DFT-r2SCAN gives Al3Mn2 (#213) a maximum atomic magnetic moment μ_max of 2.67 Bohr magnetons, a magnetization of 0.00 T, an abs(P(EF)) of 0.00 % and a lowest energy among non-FM spin configurations, referenced to FM of -131 meV per magnetic atom.

DFT-r2SCAN gives Ru4Co3KO12 (#204) a maximum atomic magnetic moment μ_max of 1.85 Bohr magnetons, a magnetization of 0.00 T, an abs(P(EF)) of 100 % and a lowest energy among non-FM spin configurations, referenced to FM of -84 meV per magnetic atom.

DFT-r2SCAN gives Zr4CoPd4Pb4 (P-43m) a maximum atomic magnetic moment μ_max of 1.84 Bohr magnetons, a magnetization of 0.00 T, an abs(P(EF)) of 0.00 % and a lowest energy among non-FM spin configurations, referenced to FM of -11 meV per magnetic atom.

r2SCAN+U gives MnTl3O4 (#173) a maximum atomic magnetic moment μ_max of 1.56 Bohr magnetons, a magnetization of 0.14 T and a lowest energy among non-FM spin configurations, referenced to FM of 1 meV per magnetic atom.

DFT-r2SCAN gives CuNi3Co4 (#139) a maximum atomic magnetic moment μ_max of 1.99 Bohr magnetons, a magnetization of 1.29 T, an abs(P(EF)) of 67 % and a lowest energy among non-FM spin configurations, referenced to FM of 100 meV per magnetic atom.

r2SCAN+U gives Na2Mn2Si2O7 (P21/c) a maximum atomic magnetic moment μ_max of 4.10 Bohr magnetons, a magnetization of 0.00 T and a lowest energy among non-FM spin configurations, referenced to FM of -17 meV per magnetic atom.

DFT-HSE06 predicts that VAl2O5 (#63) (remark: the magnetic order is undecided) has a maximum atomic magnetic moment μ_max of 0.77 Bohr magnetons, a magnetization of 0.15 T and a lowest energy among non-FM spin configurations, referenced to FM of 0.0 meV per magnetic atom.

DFT-r2SCAN gives Ir8Fe3 (#12) a maximum atomic magnetic moment μ_max of 3.17 Bohr magnetons, a magnetization of 0.25 T, an abs(P(EF)) of 10 % and a lowest energy among non-FM spin configurations, referenced to FM of -32 meV per magnetic atom.

DFT-r2SCAN gives TiCuSrS3 (#63) (remark: the magnetic order is undecided) a maximum atomic magnetic moment μ_max of 0.83 Bohr magnetons, a magnetization of 0.00 T and a lowest energy among non-FM spin configurations, referenced to FM of 0.0 meV per magnetic atom.

DFT-r2SCAN predicts that CuNi4La2Ge3 (#99) (remark: the magnetic order is undecided) has a maximum atomic magnetic moment μ_max of 0.39 Bohr magnetons, a magnetization of 0.05 T, an abs(P(EF)) of 17 % and a lowest energy among non-FM spin configurations, referenced to FM of 0.0 meV per magnetic atom.

DFT-r2SCAN predicts that MoTaSn2Zr12O32 (#42) (remark: the magnetic order is undecided) has a maximum atomic magnetic moment μ_max of 1.64 Bohr magnetons, a magnetization of 0.06 T and a lowest energy among non-FM spin configurations, referenced to FM of 0.0 meV per magnetic atom.

DFT-r2SCAN gives Ba2CrOsO6 (P63mc) a maximum atomic magnetic moment μ_max of 2.19 Bohr magnetons and a magnetization of 0.00 T.

DFT-r2SCAN gives CmPS3 (#11) (remark: the magnetic order is undecided) a maximum atomic magnetic moment μ_max of 6.77 Bohr magnetons, a magnetization of 0.79 T and a lowest energy among non-FM spin configurations, referenced to FM of 0.0 meV per magnetic atom.

DFT-r2SCAN gives La6RhO12 (R-3) (remark: the magnetic order is undecided) a maximum atomic magnetic moment μ_max of 1.31 Bohr magnetons, a magnetization of 0.12 T and a lowest energy among non-FM spin configurations, referenced to FM of 0.0 meV per magnetic atom.

DFT-r2SCAN predicts that Pd11S2 (#115) (remark: the magnetic order is undecided) has a maximum atomic magnetic moment μ_max of 0.22 Bohr magnetons, a magnetization of 0.07 T, an abs(P(EF)) of 30 % and a lowest energy among non-FM spin configurations, referenced to FM of 0.0 meV per magnetic atom.

DFT-r2SCAN predicts that Fe4Zr3Ge4 (#71) has a maximum atomic magnetic moment μ_max of 2.43 Bohr magnetons, a magnetization of 0.00 T, an abs(P(EF)) of 0.00 % and a lowest energy among non-FM spin configurations, referenced to FM of -8 meV per magnetic atom.